{"compound": "SiAsSe", "space_group": "Pnna", "method": "r2SCAN+rVV10 shifted to the HSE06 gap", "direct absorption edge (α = 1 μm⁻¹) [eV]": 2.92, "calculated blueshift of the absorption onset from the bandgap [eV]": 0.17, "direct absorption edge (α = 10 μm⁻¹) [eV]": 3.18, "linear absorption coefficient (direct transitions, 589 nm) [per μm]": 0.00, "limiting efficiency of a 0.5-micrometre-thick solar cell based on the direct absorption spectrum [%]": 5.0}